DFT results

tetragonal MgNiSn4 in I4/mcm, No. 140 | r²SCAN | computed bandgap energy: 0.00 eV
rhombohedral ordered Ba0.5Sr0.5Sn3 in R-3m, No. 166 | r²SCAN | total DOS at the Fermi energy calculated with SOC: 0.47 per eV per atom
Sc3CrO6 in R-3 | r²SCAN+D4 (remark: the highest of several in any direction; with HSE06's ε∞) | long-wavelength LO phonon frequency ωLO: 762 1/cm
tetragonal YbAg2 in I4/mmm, No. 139 | r²SCAN | total DOS at the Fermi energy calculated with SOC: 1.88 per eV per atom
Mg3PtSi3Ge2 in P-62m | HSE | volume per atom: 17.1 Å³/atom
NiTa2O6 in P321 | r²SCAN+U | electron effective mass mn* (density of states): 5.1 m0 | Nc at 300 K: 2.9e+20 cm⁻³ | separation between the lowest conduction band and the next one of the same spin: 0.08 eV | separation between the spin-up and spin-down conduction band minima: 0.01 eV | hole effective mass mh*: 2.0 m0 | mh* (DOS): 1.8 m0
tetragonal ZrTi2AuN in P4/mmm, No. 123 | r²SCAN | magnitude of the Ti quadrupole coupling constant: 46.6 MHz | highest Ti NQR frequency: 9.97 MHz | nitrogen electric field gradient (Vzz): 0.45 ×10²¹ V/m² | EFG asymmetry (N): 0.00 | magnitude of the N quadrupole coupling constant: 0.221 MHz | highest N NQR frequency: 0.166 MHz
PdSn3 on SiGe(110) | r²SCAN | interfacial energy σ: 0.63 J m-2
parkerite-type Rh3Bi2Se2 | r²SCAN | shear modulus: 26.4 GPa | modulus of elasticity: 68.2 GPa | Poisson's coefficient ν: 0.29 | ρ: 9.89 g/cc | bulk modulus (K): 47.1 GPa | universal anisotropy: 1.0
cubic PdSi in F-43m, No. 216 | HSE | formation energy per atom: -0.03 eV/atom; vs measured: PdSi (Pnma): formation enthalpy = -57.7 kJ/mol (298 K)
tetragonal Y4SnGeTe2 in I-4m2, No. 119 | r²SCAN+rVV10 | total DOS at the Fermi energy calculated with SOC: 0.13 per eV per atom
monoclinic Bi3SnSe6 in P2_1/m, No. 11 | r²SCAN+rVV10 | density of states at the Fermi energy: 0.30 per eV per atom
rhombohedral ordered W0.125Mo0.875 in R-3m, No. 166 | r²SCAN | total DOS at the Fermi energy calculated with SOC: 0.50 per eV per atom
orthorhombic VCoNi2 in Amm2, No. 38 | r²SCAN | V 3d PDOS per atom integrated over occupied states: 4.0 | mean energy of the filled vanadium 3d states measured from the Fermi level: -2.66 eV | Co 3d PDOS per atom integrated over occupied states: 7.8 | mean energy of the filled cobalt 3d states measured from the Fermi level: -2.55 eV | Ni 3d PDOS per atom integrated over occupied states: 8.8 | mean energy of the filled nickel 3d states measured from the Fermi level: -2.58 eV
orthorhombic GdSeI in Pmmn, No. 59 | r²SCAN+rVV10 | formation energy per atom: -1.91 eV/atom
triclinic Tl2TcBrCl6 in P1, No. 1 | r²SCAN+rVV10 | effective density of states in the valence band at 300 K: 2.3e+20 cm⁻³ | VB1–VB2 splitting in the spin channel of the VBM: 0.61 eV | energy separation between the spin-up and spin-down valence-band maxima: 0.26 eV